Calculated properties

r2SCAN+rVV10 with HSE06 band edges run on As1 P1 Rb2 Zn2 (space group P-6m2), antisite phosphorus on the zinc sublattice, site 1c at 1/3 2/3 0 (remark: further charges may be stable) finished: E_ZPL (electron capture, initial charge +1) = 0.74 eV, relaxation energy for electron capture in charge state +1 = 0.51 eV, average phonon energy for electron capture in charge state +1 = 21 meV, lower bound on the Huang–Rhys factor S for electron capture in charge state +1 = 23.9, configuration-coordinate crossing-point barrier for electron capture by the +1 charge state = 0.03 eV
r2SCAN with HSE06 band edges run on Ga2 O9 Y4 (space group P2₁/c), antisite yttrium on the gallium sublattice, site 4e at 0.09 0.67 0.39 finished: ZPL energy for hole capture by the -2 charge state = 3.98 eV, reorganization energy for hole capture by the q = -2 defect = 1.50 eV, average phonon energy for hole capture in charge state -2 = 48 meV, HR factor S, lower limit (h⁺ capture, charge state -2) = 31.1, classical barrier height Eb for nonradiative h⁺ capture at q = -2 = 1.02 eV, PL peak position for radiative hole capture by the -2 charge state = 2.48 eV